First-principles data

IGZO (No. 63), free holes by HSE06 with spin–orbit coupling → highest power factor over relaxation time (300 K) 22 ×10¹⁰ W/(m K² s), highest power factor over relaxation time (600 K) 46 ×10¹⁰ W/(m K² s), highest power factor over relaxation time (900 K) 60 ×10¹⁰ W/(m K² s)
Mg10Si3O14(OH)4 (Pnnm) by r²SCAN → bulk modulus 152 GPa [observed: bulk modulus = 132.2 GPa (superhydrous phase B, 300 K, Birch-Murnaghan fit, pressure derivative fixed at 5.8, in situ X-ray diffraction)]